Calculated properties

Within DFT (PBEsol), orthorhombic TiCrSi4C6 (space group Pmm2) (remark: another spin order may be lower) is found to have a magnetic moment per formula unit of 1.03 μB.

Within DFT (PBE), tetragonal Ti2AgZn (space group P4/mmm) (remark: other calculations of this phase find no net moment) is found to have a magnetic moment per formula unit of 1.33 μB.

Within DFT (PBE), rhombohedral Sc4Ir5In (space group R-3m) is found to have a magnetic moment per formula unit of 0.00 μB.

Within r²SCAN+SOC, monoclinic Ag2TiCrS4 (space group P2/m) (remark: doubtful; another spin order may be lower) is found to have a magnetic moment per formula unit of 2.01 μB.

Within LDA (VWN), NiAs-type CrAs (space group P63/mmc) (remark: other calculations of this phase find no net moment) is found to have a magnetic moment per formula unit of 2.12 μB.

Within rev-vdW-DF2, monoclinic W18O49 is found to have a magnetic moment per formula unit of 0.00 μB.

trigonal Ca3MoO5 (space group P3) was studied in DFT (r2SCAN), where its magnetic moment per formula unit equals 0.00 μB.

Within vdW-DF-C09, hexagonal WVO4 (space group P-6m2) is found to have a magnetic moment per formula unit of 0.46 μB.